* EuZn<sub>2</sub>Sn<sub>2</sub> [P4/nmm, #129]: MACE-MPA-0 (machine-learned potential) cell volume 243.3 Å³, number of formula units Z 2, volume per atom 24.33 Å³
* Tl<sub>2</sub>ZrBr<sub>6</sub> [C2/m, #12]: optB88-vdW cell volume 588.4 Å³, number of formula units Z 2
* Ti<sub>2</sub>Al<sub>3</sub>Pt<sub>3</sub> [R-3m, #166]: PET-OMat-S (machine-learned potential) cell volume (hexagonal axes) 742.9 Å³, number of atoms in the cell 48
* Ti<sub>2</sub>FeCo [P4/mmm, #123]: DFT-PBEsol cell volume 49.97 Å³, number of atoms in the cell 4
* VNi<sub>6</sub>Pt<sub>2</sub> [C2/m, #12]: DFT (r2SCAN) cell volume 214.2 Å³, number of atoms in the cell 18
* PaAl2 [Fd-3m]: DFT (r2SCAN) cell volume 469.9 Å³, number of atoms in the cell 24
* Sc<sub>6</sub>Te<sub>3</sub>S<sub>2</sub> [C2, #5]: SCAN+rVV10 cell volume 509.7 Å³, number of atoms in the cell 22
* Eu<sub>2</sub>Zn<sub>2</sub>P<sub>3</sub> [C2/m, #12]: r2SCAN+rVV10 cell volume 570.9 Å³, number of atoms in the cell 28
* AgBiO<sub>2</sub> [P4mm, #99]: MACE-MPA-0 (machine-learned potential) (remark: doubtful: it relaxed to a cell whose proportions differ from the given one's by over 8%) cell volume (Z = 1) 72.50 Å³
* Cr<sub>4</sub>Al [I4/m, #87]: HSEsol+SOC cell volume (Z = 2) 113.7 Å³, volume per atom 11.37 Å³
* LiRhSe<sub>2</sub> [R-3m, #166]: TM cell volume (hexagonal axes, 12 atoms) 214.5 Å³
* GdAg2 [I4/mmm]: rev-vdW-DF2 cell volume 130.1 Å³, number of formula units Z 2, volume per atom 21.69 Å³
* ErCoB4 [Pbam]: DFT (r2SCAN) cell volume (24 atoms) 221.5 Å³, volume per atom 9.230 Å³
* ilmenite CdSnO<sub>3</sub> [R-3, #148]: PET-OMAD-S+D3(BJ) (machine-learned potential) cell volume (hexagonal axes) 382.9 Å³, number of atoms in the cell 30, volume per atom 12.76 Å³
* NiO<sub>2</sub> [Pnnm, #58]: r2SCAN+rVV10 cell volume (Z = 2) 50.70 Å³
* ZnPbHg4S2Se4 [Cm]: PET-OMat-S (machine-learned potential) cell volume 707.5 Å³, number of atoms in the cell 24, volume per atom 29.48 Å³